Calculated properties

Within r2SCAN+rVV10, SrNd2Se4 (I-42d) is found to have a D_calc of 6.30 g/cm^3 and a decomposition energy ΔEd (compound minus competing phases) of -3 meV/atom. Within r2SCAN+D4, trifluorophosphine sulfide (P-3m1, #164) is found to have a D_calc of 1.86 g/cm^3 and a decomposition energy ΔEd (compound minus competing phases) of 14 meV/atom.